With SevenNet-0 (machine-learned potential), we obtain for Sr2HfPbO6 in R3 a volume of the conventional unit cell (hexagonal axes, 30 atoms) of 439.7 Å³ and a volume per atom of 14.66 Å³.